Computed values

* Li4Ni5O10 (space group P-1): r2SCAN meta-GGA formation enthalpy -1.46 eV per atom
* TiNi12Ge3 (space group P4/mmm): r2SCAN meta-GGA bulk modulus K 215 GPa
* Ba3Pt4In2Ga2 (space group P-3m1): r2SCAN meta-GGA Re εr at 633 nm wavelength -3.7, imaginary part of the dielectric constant at a wavelength of 633 nm 15
* SiSe3 (space group Cc): r²SCAN+rVV10 formation enthalpy -0.32 eV per atom
* LiNiPO4 (space group Cmcm), at 600 K: r²SCAN+U intragrain lattice thermal conductivity along a for a grain size of 100 nm 4.0 W/(m K), b-axis lattice thermal conductivity of a single 100 nm grain 3.6 W/(m K), phonon thermal conductivity in the c direction inside one 100 nm grain 4.2 W/(m K)
* BaNiF6 (space group R-3m), -1% uniaxial strain along [1-100]: vdW-DF3-opt2 ΔE vs. the undeformed cell 0.343 meV/atom, uniaxial stress (tension positive) -0.835 GPa
* La6RuIr (space group R-3): r2SCAN meta-GGA La 5d projected DOS at the Fermi level (states/eV per La atom) 0.90, La 4f projected DOS at the Fermi level (states/eV per La atom) 0.081, Ru 4d projected DOS at the Fermi level (states/eV per Ru atom) 0.22, Ir 5d projected DOS at the Fermi level (states/eV per Ir atom) 0.13
* SrCaPCl (space group P3m1): r²SCAN+rVV10 splitting of the top two valence bands 0.00 eV
* InTe (space group R-3m), substitutional N on the Te site (N_Te): r²SCAN+rVV10 with HSE06 band edges (0/-) charge transition level above the VBM 0.10 eV, (0/-) charge transition level below the CBM 0.86 eV
* Co3RhTe8 (space group C2/m): r²SCAN+rVV10 L* value 79, a* value -4, colour coordinate b* 2, CIELAB chroma C* 5
* HgCdS2 (space group P-4m2): r²SCAN with spin–orbit coupling (remark: The undoped crystal's own electrons and holes change the coefficient by 10 μV/K or more up to 10¹⁸ per cm³ at 600 K and up to 10¹⁹ at 900 K, and the second set's often at heavier doping and lower temperature too. Those values, of which some even have their sign reversed, hang on the gap, and on giving electrons and holes the same relaxation time. r2SCAN usually makes a gap too narrow. HSE06 gives these bands a gap of 1.22 eV) Seebeck tensor component Saa at 600 K without doping -377 μV/K, Seebeck tensor component Saa at 900 K without doping -232 μV/K, undoped c-axis Seebeck coefficient at 600 K -376 μV/K, undoped c-axis Seebeck coefficient at 900 K -233 μV/K
* Sc2MgPd3 (space group P-3m1): r2SCAN meta-GGA Im ε_inter at ħω = 3 eV 6.1, Im ε_inter at ħω = 5 eV 11